{"compound": "WMoTeSe₃", "space_group": "P3m1", "method": "r²SCAN+rVV10", "cell volume V (12 atoms) [Å³]": 261.7}
{"compound": "Pb₂SeTe", "space_group": "Pm", "method": "GFN1-xTB (tight binding)", "cell volume V (12 atoms) [Å³]": 339.4}
{"compound": "Ti₂TaNb₅", "space_group": "P4₂/mmc", "method": "PBEsol", "cell volume V [Å³]": 274.9, "number of atoms in the cell": 16, "volume per atom [Å³]": 17.18}
{"compound": "Ge₄Sn₂Te₃Se₃", "space_group": "C2/m", "method": "BEEF-vdW", "cell volume V (Z = 2) [Å³]": 687.1}